Calculated properties

formula & functional & remark & Cahill-Pohl minimum thermal conductivity at room temperature [W m-1 K-1] & high-T Cahill-Watson-Pohl minimum thermal conductivity [W m-1 K-1] & longitudinal elastic wave speed [km s⁻¹] & v$_T$ [km s⁻¹] \\
\hline
amorphous Ge$_5$Sb$_{32}$Se$_{63}$ (at.%) & r2SCAN+rVV10 & a learned potential made the glass; its conductivities tend to be high & 0.27 & 0.27 & 2.30 & 1.23 \\
amorphous Ge36S64 & r2SCAN+rVV10 & a learned potential made the glass; its conductivities tend to be high & 0.38 & 0.39 & 2.95 & 1.65 \\